At the DFT-r2SCAN level, Rb4Hg2O (C2/m) shows a wavelength (dip in reflectance) of 410 nm and a reflectance (dip in reflectance) of 7 %. According to DFT-r2SCAN, Ca2Mg5As3N2 (I4/mmm) has a wavelength (dip in reflectance) of 740 nm and a reflectance (dip in reflectance) of 10 %. According to r2SCAN+rVV10, Y4CBi2 (I4/mmm) has a wavelength (dip in reflectance) of 660 nm and a reflectance (dip in reflectance) of 25 %. According to DFT-r2SCAN, BaMg₆Ga₄ (P-6m2) has a wavelength (dip in reflectance) of 740 nm and a reflectance (dip in reflectance) of 59 %. According to DFT-r2SCAN, CaIrAl5 (P4/mmm) has a wavelength (dip in reflectance) of 420 nm and a reflectance (dip in reflectance) of 44 %. According to DFT-r2SCAN, BaRhAsF (P4/nmm) has a wavelength (dip in reflectance) of 480 nm and a reflectance (dip in reflectance) of 27 %. At the DFT-r2SCAN level, LiPdCd2 (Fm-3m) shows a wavelength (dip in reflectance) of 420 nm and a reflectance (dip in reflectance) of 40 %. According to DFT-r2SCAN, Zr3Cu2Zn (Fd-3m) has a wavelength (dip in reflectance) of 400 nm and a reflectance (dip in reflectance) of 47 %. At the DFT-r2SCAN level, Ca₃Ni₂Cu₂Sb₄ (P-3m1) shows a wavelength (dip in reflectance) of 630 nm and a reflectance (dip in reflectance) of 28 %. According to DFT-r2SCAN, FeCoAlSi (Pmmm) has a wavelength (dip in reflectance) of 460 nm and a reflectance (dip in reflectance) of 40 %. According to DFT-r2SCAN, TiNiZnIn (F-43m) has a wavelength (dip in reflectance) of 610 nm and a reflectance (dip in reflectance) of 41 %. At the DFT-r2SCAN level, HfTi₄Cu (P4/mmm) shows a wavelength (dip in reflectance) of 410 nm and a reflectance (dip in reflectance) of 46 %. At the DFT-r2SCAN level, Ba₄Mg₃Ag (P4/mmm) shows a wavelength (dip in reflectance) of 720 nm and a reflectance (dip in reflectance) of 38 %. At the DFT-r2SCAN level, BaAu4Sn (Cmcm) shows a wavelength (dip in reflectance) of 460 nm and a reflectance (dip in reflectance) of 48 %. At the DFT-r2SCAN level, Tm₃Ru (Pnma) shows a wavelength (dip in reflectance) of 740 nm and a reflectance (dip in reflectance) of 51 %. According to DFT-r2SCAN, Sr₄Pt₃Zn (Pmm2) has a wavelength (dip in reflectance) of 400 nm and a reflectance (dip in reflectance) of 40 %. According to DFT-r2SCAN, Ru3PtGa4 (Pmmm) has a wavelength (dip in reflectance) of 740 nm and a reflectance (dip in reflectance) of 40 %. According to DFT-r2SCAN, Sc₂ZrGa₄ (I4/mmm) has a wavelength (dip in reflectance) of 540 nm and a reflectance (dip in reflectance) of 43 %. According to DFT-r2SCAN, Mg₂RhAg (P4/mmm) has a wavelength (dip in reflectance) of 420 nm and a reflectance (dip in reflectance) of 45 %. According to DFT-r2SCAN, Ir₃Zn₈ (C2/m) has a wavelength (dip in reflectance) of 410 nm and a reflectance (dip in reflectance) of 38 %. At the DFT-r2SCAN level, La₂IrAgAu (P4/nmm) shows a wavelength (dip in reflectance) of 520 nm and a reflectance (dip in reflectance) of 45 %. According to DFT-r2SCAN, HfFe (Pm-3m) has a wavelength (dip in reflectance) of 540 nm and a reflectance (dip in reflectance) of 46 %. At the DFT-r2SCAN level, 5H-CaAlSi shows a wavelength (dip in reflectance) of 420 nm and a reflectance (dip in reflectance) of 37 %. According to DFT-r2SCAN, SrGa₂Sn (Pnma) has a wavelength (dip in reflectance) of 460 nm and a reflectance (dip in reflectance) of 57 %.